First-principles data

[HSE06] In2GaAlP4 in Pm, -3% uniaxial strain along [010]: longest Al bond length in the first coordination shell = 2.433 Å, mean lateral strain ε_lat = 0.748 %